We ran DFT (r2SCAN) on GaMn₆Sn₅Zr (P6̄m2, #187) and found that its EFG Vzz (Zr) is 1.34 ×10²¹ V/m², its Zr quadrupolar asymmetry parameter ηQ is 0.39, its absolute value of the nuclear quadrupole coupling constant of zirconium is 5.71 MHz, its highest pure quadrupole resonance frequency of zirconium is 1.67 MHz, its EFG Vzz (Mn) is -3.61 ×10²¹ V/m² and its Mn quadrupolar asymmetry parameter ηQ is 0.56.
When Ca₂InRh₂ (C2/c, #15) is calculated with DFT (r2SCAN), the EFG Vzz (In) is -13.2 ×10²¹ V/m², the In quadrupolar asymmetry parameter ηQ is 0.65, the absolute value of the nuclear quadrupole coupling constant of indium is 246 MHz and the highest pure quadrupole resonance frequency of indium is 39.6 MHz.
We ran r²SCAN+U+rVV10 on CaCl₅FeTl (C2/c, #15) and found that its EFG Vzz (Fe) is 18.1 ×10²¹ V/m² and its Fe quadrupolar asymmetry parameter ηQ is 0.14.
We ran DFT (r2SCAN) on Ag₃GaIn₄La₂ (P4̄m2, #115) and found that its EFG Vzz (La) is 5.77 ×10²¹ V/m², its La quadrupolar asymmetry parameter ηQ is 0.73, its absolute value of the nuclear quadrupole coupling constant of lanthanum is 28.7 MHz, its highest pure quadrupole resonance frequency of lanthanum is 5.81 MHz, its EFG Vzz (Ga) is -4.44 ×10²¹ V/m² and its Ga quadrupolar asymmetry parameter ηQ is 0.00.
When Bi₃Ca (Cmcm, #63) is calculated with r²SCAN+rVV10, the EFG Vzz (Ca) is 0.95 ×10²¹ V/m², the Ca quadrupolar asymmetry parameter ηQ is 0.04, the absolute value of the nuclear quadrupole coupling constant of calcium is 0.937 MHz and the highest pure quadrupole resonance frequency of calcium is 0.201 MHz.
When CdCl2-type nickel dioxide is calculated with r²SCAN+U+rVV10, the EFG Vzz (Ni) is -2.06 ×10²¹ V/m², the Ni quadrupolar asymmetry parameter ηQ is 0.00, the absolute value of the nuclear quadrupole coupling constant of nickel is 8.06 MHz, the highest pure quadrupole resonance frequency of nickel is 4.03 MHz, the EFG Vzz (O) is -4.03 ×10²¹ V/m² and the O quadrupolar asymmetry parameter ηQ is 0.00.
We ran DFT (r2SCAN) on CO₇SiY₂ (P1̄, #2) and found that its EFG Vzz (Si) is 1.91 ×10²¹ V/m², its Si quadrupolar asymmetry parameter ηQ is 0.44, its EFG Vzz (C) is 3.09 ×10²¹ V/m² and its C quadrupolar asymmetry parameter ηQ is 0.10.
We ran DFT (r2SCAN) on PtRhVZn (P4mm, #99) and found that its EFG Vzz (Zn) is -0.98 ×10²¹ V/m², its Zn quadrupolar asymmetry parameter ηQ is 0.00, its absolute value of the nuclear quadrupole coupling constant of zinc is 2.88 MHz and its highest pure quadrupole resonance frequency of zinc is 0.864 MHz.
We ran DFT (r2SCAN) on AgAl₃Pa₂ (P6₃/mmc, #194) and found that its EFG Vzz (Ag) is 3.04 ×10²¹ V/m², its Ag quadrupolar asymmetry parameter ηQ is 0.03, its EFG Vzz (Al) is 1.85 ×10²¹ V/m², its Al quadrupolar asymmetry parameter ηQ is 0.06, its absolute value of the nuclear quadrupole coupling constant of aluminum is 6.56 MHz and its highest pure quadrupole resonance frequency of aluminum is 1.97 MHz.
When Ag2Au5Zn2In (P4/mbm) is calculated with DFT (r2SCAN), the EFG Vzz (In) is -5.48 ×10²¹ V/m², the In quadrupolar asymmetry parameter ηQ is 0.00, the absolute value of the nuclear quadrupole coupling constant of indium is 102 MHz and the highest pure quadrupole resonance frequency of indium is 17.0 MHz.
We ran DFT (r2SCAN) on BiGaO₄Sr (Cmcm, #63) and found that its EFG Vzz (Sr) is -5.81 ×10²¹ V/m², its Sr quadrupolar asymmetry parameter ηQ is 0.66, its absolute value of the nuclear quadrupole coupling constant of strontium is 42.9 MHz, its highest pure quadrupole resonance frequency of strontium is 6.89 MHz, its EFG Vzz (Bi) is -43.7 ×10²¹ V/m² and its Bi quadrupolar asymmetry parameter ηQ is 0.46.
When I₄KRb₂Tl (P2/m, #10) is calculated with r²SCAN+rVV10, the EFG Vzz (K) is 0.23 ×10²¹ V/m², the K quadrupolar asymmetry parameter ηQ is 0.09, the absolute value of the nuclear quadrupole coupling constant of potassium is 0.338 MHz, the highest pure quadrupole resonance frequency of potassium is 0.169 MHz, the EFG Vzz (Tl) is 1.01 ×10²¹ V/m² and the Tl quadrupolar asymmetry parameter ηQ is 0.29.